DFT results

* SrBi2PtO6 [#146]: r2SCAN meta-GGA volume per atom 15.1 Å³ per atom
* ZB indium(III) phosphide, complex of a selenium-for-phosphorus substitution and a missing phosphorus atom (Se_P–v_P): HSE06 hybrid DFT association energy (Se_P⁺ + v_P⁺ -> (Se_P–v_P)²⁺, positive = bound) -0.08 eV
* half-Heusler TiRhSb [F-43m]: r2SCAN meta-GGA mean LO phonon frequency ωLO 34 meV
* Y2WCrSi2C [#8]: r2SCAN meta-GGA mean Cr spin magnetic moment including the spin polarization it induces 0.67 μB
* KNiIO6 [P312], at 600 K: r2SCAN meta-GGA median heat-carrier speed in the most thermally conductive direction 2.5 km/s, median heat-carrier lifetime in the most thermally conductive direction 3.7 ps
* wolframite-type MnMoO4 [P2/c]: r2SCAN meta-GGA site magnetic moment (max.) 3.96 μB, volume magnetization μ0M 0.00 T, E(lowest non-FM order) − E(FM) -35 meV per magnetic atom
* CaZnOS (calcium zinc oxysulfide) [#186]: MACE-MPA-0 (machine-learned potential) c44 34.08 GPa, polycrystalline Poisson's ratio ν (Hill average) 0.290, vL (polycrystal) 5.677 km/s, isotropic aggregate VS 3.088 km/s, θD from elastic constants 393.7 K
* Au4BiSb [#216], 121Sb Mössbauer spectrum: r2SCAN meta-GGA Sb Mössbauer shift δ (w.r.t. InSb) -5.68 mm/s, Sb Mössbauer quadrupole coupling constant e²qQ 0.00 mm/s
* Zn2InGa6 [P4/mmm]: r2SCAN meta-GGA plasma frequency 9.49 eV, rms Fermi velocity ⟨v_F²⟩^(1/2) 13.2 ×10⁵ m/s, electrical resistivity times electron MFP 7.46 ×10⁻¹⁶ Ω m², lowest plasma frequency ωp 8.35 eV, maximum Drude plasma frequency 10.02 eV, resistivity scaling figure of merit ρλ for the best axis 6.79 ×10⁻¹⁶ Ω m²
* HfNi2Cu [#139]: r2SCAN meta-GGA ΔEf -0.34 eV per atom
* MnPd5Sb [#123]: r2SCAN meta-GGA shortest Pd–Sb distance 2.65 Å, shortest Mn–Pd distance 2.77 Å, shortest Pd–Pd bond length 2.77 Å
* Tm(SeO3)Cl [Pnma], at 600 K: r2SCAN meta-GGA κ_lat 1.3 W/(m K), isotope-pure lattice thermal conductivity (LTC) 1.3 W/(m K), lattice thermal conductivity κL for 100 nm grains 1.1 W/(m K), lattice component of thermal diffusivity 0.59 mm²/s, isochoric heat capacity Cv 2.17 MJ/(m³ K), heat-capacity-weighted relative anharmonic linewidth (% of phonon frequency) 6.3